First-principles data

Formula & Space group & measured & Theory & Density ρ [g/cm3] & Formation energy ΔE$_{cp}$ relative to the most competing phases [meV/atom] & E$_{coh}$ [eV per atom] \\
\hline
Cu1 La2 O5 Sr1 & C2/m & - & r2SCAN meta-GGA & 6.22 & 29 & 5.97 \\
InSbO4 & P2/c & InSbO4 (tetragonal, P42/mnm): density = 6.89 g/cm³ (calculated from lattice parameters) & r2SCAN meta-GGA & 6.89 & 10 & 4.43 \\